DFT results

formula	space group	functional	relative mass loss Δm/m0 for the first O₂ release step [%]
BiIrO₄	#14	r2SCAN	1.1